{"compound": "La6 Ni6 P17", "space_group": "I4̄3m", "method": "r2SCAN", "Tc (μ* = 0.10) [K]": 0.00, "Tc (μ* = 0.16) [K]": 0.00}